formula & space group & functional & remark & magnetic moment [μB/formula unit] \\
\hline
GdZnGa & #194 & r²SCAN & - & 7.43 \\
CeNiAs & P63/mmc & GGA-PBEsol & - & 0.76 \\
Co₂PdBe₂ & #139 & r²SCAN & the magnetic order is undecided & 3.07 \\
Ti₄MnSb₂ & #140 & r²SCAN & - & 0.9 \\
Mn(IO₃)₂ & #4 & r²SCAN & - & 0.00 \\
Co₂F₅ & #15 & r2SCAN+U & - & 0.00 \\
Ag₃AuTe₂ & #4 & GGA-PBE & - & 0.00 \\
TbNi₂Ge₂ & #139 & r²SCAN & other calculations of this phase find no net moment & 6.25 \\